Q: What does WC give for tetragonal HfPtO4 in I4_1md?
A: The unit-cell volume is 280.9 Å³, the number of formula units Z is 4 and the volume per atom is 11.70 Å³.

Q: What does PBE give for purple plague (AuAl2)?
A: The conventional cell volume is 221.0 Å³ and the number of formula units Z is 4.

Q: What does PBEsol give for rhombohedral CaHfO3 in R-3?
A: The cell volume V (hexagonal axes, 30 atoms) is 398.4 Å³ and the volume per atom is 13.28 Å³.

Q: What does PBEsol give for MgCu2GeTe4 in Amm2?
A: The cell volume (16 atoms) is 448.4 Å³ and the volume per atom is 28.02 Å³.

Task: estimate the r2SCAN result for triclinic CsUV3O11 in P-1.
Answer: cell volume V (Z = 2) 475.8 Å³ and volume per atom 14.87 Å³

Task: estimate the r2SCAN result for rhombohedral RbK2Cu3P2 in R-3m.
Answer: unit-cell volume (hexagonal axes) 567.9 Å³ and number of atoms in the cell 24

Task: estimate the optPBE-vdW result for orthorhombic LiZn2GaAl in F222.
Answer: volume of the conventional unit cell 364.8 Å³, number of formula units Z 4 and volume per atom 18.24 Å³

Q: What does PBEsol give for Sc3BN4 in R-3m?
A: The unit cell volume (hexagonal axes, Z = 3) is 232.3 Å³.

Q: What does SevenNet-l3i5 (machine-learned potential) give for Co2Pt2Ni3 in Cm?
A: The conventional cell volume (Z = 2) is 175.9 Å³.

Task: estimate the PBEsol result for rhombohedral Cd3ZnTeS3 in R3m.
Answer: unit cell volume (hexagonal axes) 610.2 Å³, number of formula units Z 3 and volume per atom 25.43 Å³

Task: estimate the PET-OMat-S (machine-learned potential) result for V4Co3Ru in Im-3m.
Answer: cell volume 200.8 Å³ and number of atoms in the cell 16

Task: estimate the r2SCAN result for tetragonal NbAl in I4_1/amd.
Answer: cell volume 270.5 Å³ and number of formula units Z 8